DFT results

## tetragonal Cu2 Mo1 Pt3 (P4/mmm)
r2SCAN results
cell volume per atom: 14.1 Å³/atom

## monoclinic Al9 Cu11 (C2/m)
r2SCAN results
DOS(E_F): 0.22 per eV per atom

## monoclinic Ca1 I1 O2 Pu1 (P2₁/m)
r2SCAN+U results
average atomic basin volume of calcium from Bader analysis: 13.5 Å^3
average atomic basin volume of plutonium from Bader analysis: 21.3 Å^3
average atomic basin volume of oxygen from Bader analysis: 15.9 Å^3
average atomic basin volume of iodine from Bader analysis: 49.8 Å^3

## tetragonal B2 Mo2 V1 (P4/mbm)
SCAN results
formation energy per atom: -0.58 eV atom⁻¹